formula  space group  theory  unit cell volume [Å³]  number of atoms in the cell
Ga2ZnMn3  P4/mmm  r2SCAN  84.48  6